Simulation summary

## orthorhombic GaNdO3
r2SCAN results
remark: 4f moments left out
magnetic moment: 0.00 μB per formula unit